At the DFT (PBEsol) level, ZrZnAlIn (Pmmm) shows a unit cell volume (4 atoms) of 71.86 Å³.

According to r²SCAN+rVV10, HfNbO4 (Pmmn, #59) has a unit cell volume of 128.7 Å³, a number of atoms in the cell of 12 and a volume per atom of 10.73 Å³.

At the DFT (PBEsol) level, GaBi (P6_3/mmc, #194) shows a unit cell volume (Z = 2) of 102.7 Å³ and a volume per atom of 25.69 Å³.

According to rev-vdW-DF2, BiSbSeTe2 (P2/m, #10) has a unit cell volume (10 atoms) of 321.6 Å³.

According to DFT (PBEsol), MoSn4C5 (P3m1, #156) has a unit cell volume (10 atoms) of 152.5 Å³.

At the AM05 level, CdPbAs2 (I-42d) shows a unit cell volume (16 atoms) of 477.9 Å³.

According to PBE+D3(BJ), Zn2NCl (P3m1, #156) has a unit cell volume (Z = 1) of 66.42 Å³.

According to DFT (PBEsol), Ti3Ni5 (Amm2) has a unit cell volume of 194.4 Å³, a number of formula units Z of 2 and a volume per atom of 12.15 Å³.